Formula, Space group, System, Method, Result
CaNiGeSi2, I4mm, -, MS2, electronic density of states near the Fermi level (within about 0.2 eV) 0.279 states/eV per atom
TiAsS4, P2/m, -, LDA, electronic density of states near the Fermi level (within about 0.2 eV) 0.450 states/eV per atom
YAu2Zn5, Immm, "(001) biaxial strain, ε = +1.5%", r2SCAN, "electronic density of states near the Fermi level (within about 0.2 eV) 0.358 states/eV per atom; E(ε) − E(0) 2.583 meV atom⁻¹; average in-plane normal stress (+ tensile, − compressive) 1.461 GPa"
Mn2CuPdNi2, P4/mmm, under 4 GPa pressure, MS1, electronic density of states near the Fermi level (within about 0.2 eV) 0.353 states/eV per atom; near-EF spin polarization -12.27 %; largest single-site spin moment (m_max) 3.866 μ_B
Ba2AuIn3, Cm, "(001) biaxial strain, ε = -3%", optB86b-vdW, electronic density of states near the Fermi level (within about 0.2 eV) 0.666 states/eV per atom
RhNi5Cu4, P4/mmm, -, PBEsol+SOC, electronic density of states near the Fermi level (within about 0.2 eV) 1.391 states/eV per atom; largest single-site spin moment (m_max) 0.423 μ_B; highest atom-resolved orbital moment mL in absolute value 0.030 μ_B
Ag3B, P6322, -, PBEsol, electronic density of states near the Fermi level (within about 0.2 eV) 0.152 states/eV per atom
LaRhAs, I41md, -1.5% biaxial strain in the (001) plane, rVV10, electronic density of states near the Fermi level (within about 0.2 eV) 0.549 states/eV per atom
AgCu4CoSn2, Pmm2, "(010) biaxial strain, ε = -2%", r2SCAN, "electronic density of states near the Fermi level (within about 0.2 eV) 0.274 states/eV per atom; near-EF spin polarization -9.66 %; largest single-site spin moment (m_max) 1.784 μ_B; E(ε) − E(0) -16.41 meV atom⁻¹; average in-plane normal stress (+ tensile, − compressive) -2.071 GPa"
Zn2InSb2, I4/mmm, "(110) biaxial strain, ε = +2.4%", WC, "electronic density of states near the Fermi level (within about 0.2 eV) 0.343 states/eV per atom; E(ε) − E(0) 2.570 meV atom⁻¹; average in-plane normal stress (+ tensile, − compressive) 0.882 GPa"
Ta3NbW2Pt2, Pmm2, -, HSE12s, electronic density of states near the Fermi level (within about 0.2 eV) 0.545 states/eV per atom
CaAg3Si2, P6/mmm, in the unit cell of CaAg3Ga2, HSE06, electronic density of states near the Fermi level (within about 0.2 eV) 0.358 states/eV per atom